Simulation summary

According to DFT-LDA, CdAu5Al [P4/mmm] has a density of states within about 0.2 eV of the Fermi energy of 0.303 states/eV per atom.

At the r2SCAN meta-GGA level, La2Zn5Si [Cmcm] shows a silicon electric field gradient (V_zz) of -1.61 ×10²¹ V/m² and an EFG asymmetry parameter η at the Si site of 0.13.

According to r2SCAN meta-GGA, gehlenite C2AS has a m_e* of 0.48 m_e.

According to HSE06 hybrid DFT, PdRhO4 [P21/c] has a computed minimum direct band gap of 0.74 eV.

At the r2SCAN meta-GGA level, a (10-10)-oriented surface of SrZn2F6 [P-31m] (top layer 2 F, then Zn, from the bulk band edges) shows a surface ionization potential of 8.1 eV.

At the r2SCAN meta-GGA level, Ru2HfSi [Fm-3m] (temperature: 300) shows a κ_L along c at 300 K (r2SCAN-BTE) of 16.18 W/m-K.

According to r2SCAN meta-GGA, NbSi [Fm-3m] has a density of states within about 0.2 eV of the Fermi energy of 0.640 states/eV per atom, a Fermi-surface average of v_F of 5.802 10⁵ m/s, an isotropically averaged Drude plasma energy of 5.893 eV, an orientationally averaged ρλ figure of merit of 8.510 10⁻¹⁶ Ω m² and an energy relative to the Cmcm phase of 374.0 meV per atom.

According to HISS+SOC, Ga2BiSbO8 [Immm] has a computed band gap of 3.2 eV.

According to r2SCAN meta-GGA, Fe5Si3 [Pbam] has a mean Bader basin volume V_Bader of Fe of 10.7 Å3 and a mean Bader basin volume V_Bader of Si of 12.2 Å3.

According to r2SCAN meta-GGA, BaIn2TeSe3 [C2] (-3% (100) biaxial strain, out-of-plane dimension fixed) has a lowest zone-centre optic mode frequency (negative when imaginary) of 30.86 cm-1, a mean electronic dielectric constant ε_∞ of 6.457 and an orientationally averaged refractive index in the long-wavelength limit of 2.541.

According to HSE06 hybrid DFT, RuPd2NiGe2 [P-4m2] (+1.5% axial strain along [001] at fixed cross-section) (remark: without LO-TO splitting) has a highest Γ-point phonon frequency of 275 cm-1.

At the GGA-PBEsol level, Zr3AsTe3 [P21/m] shows a modulus of elasticity in shear of 41 GPa and a Young's modulus of 100 GPa.

At the HSE06 hybrid DFT level, PdZrMoSe6 [P3m1] shows a computed band gap of 0.0 eV.

According to r2SCAN meta-GGA, a (100)-oriented surface of NbNiAl [F-43m] (treated as non-magnetic) (remark: may be polar) has an E_surf of 2.5 J/m^2.

According to r2SCAN meta-GGA, interstitial He in HfP2 [Pnma] has a Δμ_tot of the cell upon incorporation of a single He atom of 0.00 μ_B.

According to an estimate of the branch point (r2SCAN+rVV10), Cd3Te2Se [Cc] has a branch-point energy relative to the valence band maximum of 0.97 eV.